DFT results

Calculations on rhombohedral TaZrN2 in R-3m with DFT-r2SCAN yield a formation energy of -1.47 eV per atom.